r2SCAN+D4 gives ThOSe (P4/nmm) a total spin moment per formula unit of 0.00 μB.
PBEsol gives Cd₂Ba₅Li₄S₉ (R3m) a M_tot per f.u. of 0.00 μ_B.
r2SCAN predicts that MgHfB4 (Immm) has a net magnetic moment of 0.00 μB/formula unit.
r2SCAN predicts that Ag₅SmSb₂ (P4/nmm) (remark: 4f moments left out) has a net magnetic moment of 0.00 μB/formula unit.
r2SCAN gives AuPd₁₁GdCa₃O₁₆ (Cm) (remark: the magnetic order is undecided) a magnetic moment of 6.97 μB/formula unit.
HSE06 gives Zn2Al2S5 (P21) a magnetic moment per formula unit of 0.00 μB.
r2SCAN gives Au₂S (Pn3̄m) a total spin moment per formula unit of 0.00 μB.
r2SCAN gives ZrSr₂GeO₆ (Fm3̄m) a total spin moment of 0.00 μB per formula unit.
r2SCAN+rVV10 gives CuNaCl₂ (R3̄m) a total magnetic moment of 0.00 μB per formula unit.
r2SCAN gives NbLi₂NaSi₄O₁₂ (C2) a total spin moment of 0.00 μB per formula unit.
r2SCAN gives SnInRh (I4/mmm) a magnetic moment of 0.00 μB per formula unit.
r2SCAN gives Ba₄KGeSe₄ (P4̄2m) a M_tot per f.u. of 0.00 μ_B.
r2SCAN+rVV10 gives Al₁₂Cd₄BaSe₉S₁₂ (Cm) a total magnetic moment of 0.00 μB/formula unit.
LAK gives C16 NiZr₂ (I4/mcm) a net magnetic moment of 0.00 μB/formula unit.
HSE12 gives Zn₄HfTi (F4̄3m) a M_tot per f.u. of 2.66 μ_B.
HSE06+D3 gives MoWSe₂S₂ (P3̄m1) a magnetic moment of 0.00 μB per formula unit.